{"formula": "Rb3Li2CuF9", "sg": "P-3m1", "xc": "r2SCAN", "magnetization M [μB per atom]": 0.1}
{"formula": "AgCoS₂", "sg": "I-42d", "xc": "r2SCAN", "magnetization M [μB per atom]": 0.0}
{"formula": "LaNi₄Ag", "sg": "F-43m", "case": "using the LaPt₄Ag cell parameters", "xc": "LDA", "magnetization M [μB per atom]": 0.1}
{"formula": "europium manganite", "sg": "Pnma", "xc": "r2SCAN", "remark": "the magnetic order is undecided", "magnetization M [μB per atom]": 0.6}
{"formula": "TaFeNi₂", "sg": "I4/mmm", "xc": "LDA", "magnetization M [μB per atom]": 0.4}
{"formula": "K₅(O₂)Br₃", "sg": "P4/mbm", "xc": "r²SCAN+rVV10", "magnetization M [μB per atom]": 0.0}
{"formula": "Ni₂NbSi", "sg": "Pmn2₁", "xc": "r2SCAN", "magnetization M [μB per atom]": 0.0}
{"formula": "LiTa₃O₈", "sg": "P2", "xc": "r2SCAN", "magnetization M [μB per atom]": 0.0}